DFT results

r²SCAN gives CaLa2Au8 [C2/m] a mean Bader basin volume (Ca) of 14.8 Å³, a mean Bader basin volume (La) of 19.7 Å³ and a mean Bader basin volume (Au) of 24.4 Å³.
r²SCAN predicts that Cr$_{2}$ZrO$_{8}$ [Pmn2$_{1}$, No. 31] has a formation energy of -2.27 eV/atom.
r²SCAN gives the 193Ir Mössbauer spectrum of Y$_{2}$Fe$_{2}$RhIr$_{2}$B$_{4}$ [Fmmm, No. 69] an isomer shift against Ir metal (Ir) of 0.12 mm/s.
HSE predicts that ordered In$_{0.25}$Al$_{0.25}$Ga$_{0.5}$As [Amm2, No. 38] (remark: without LO-TO splitting) has a highest zone-center phonon of 356 cm-1.